DFT results

r²SCAN+rVV10 gives trigonal LiSb2O3I (No. 150) a crystallographic density Dx of 4.75 g/cm^3, an energy relative to the most stable decomposition products of -25 meV atom⁻¹ and a cohesive energy per atom of 3.93 eV atom⁻¹.
r2SCAN meta-GGA predicts that NbO-type tungsten mononitride has a ΔHf of -0.48 eV atom⁻¹. Experimentally, WN (phase not stated) has a formation enthalpy of -24 kJ/mol.
r²SCAN+rVV10 predicts that tetragonal Rh2CsAs2 (No. 139) has a volume of 23.4 Å³/atom.
DFT (PBEsol) predicts that rhombohedral HgBeS2 (No. 160) has a unit-cell edge length a of 3.725 angstrom, a lattice constant c of 19.18 angstrom, a crystallographic density Dx of 5.917 g/cm^3, a mean nearest-neighbour distance of 2.190 angstrom, a shortest Be–X distance (X in the first shell) of 2.038 angstrom and a longest center-to-vertex distance in the Be coordination polyhedron of 2.234 angstrom.
HSE06 hybrid DFT gives YAuO2 (P63/mmc) a calculated VBM–CBM gap of 3.64 eV.
PET-OMAD-S (machine-learned potential) gives NiAs-type VP (P63/mmc) (remark: without LO-TO splitting) a top zone-centre optical mode of 413 cm-1.
r2SCAN meta-GGA predicts that monoclinic SrTlCs2Br5 (No. 5) has a crystallographic density Dx of 4.20 g/cm^3, an energy relative to the most stable decomposition products of 28 meV atom⁻¹ and a cohesive energy per atom of 3.24 eV atom⁻¹.
r2SCAN meta-GGA predicts that monoclinic Nb2MgO4 (No. 8) has a crystallographic density Dx of 5.80 g/cm^3 and a cohesive energy per atom of 6.41 eV atom⁻¹.
r²SCAN+rVV10 gives gamma-InSe (R3m) an interlayer sliding barrier of 1.47 meV/Å².
r2SCAN meta-GGA predicts that ThCr2Si2-type Rh2BaAs2 (No. 139) has a resistivity ρ at 300 K of 39.1 uOhm cm.
r2SCAN meta-GGA predicts that hexagonal MoZnN2 (No. 186) has a calculated direct band gap of 1.52 eV.
PET-OMAD-S (machine-learned potential) gives NiAs-type SnPt (at 2 GPa) a bulk modulus B of 145 GPa.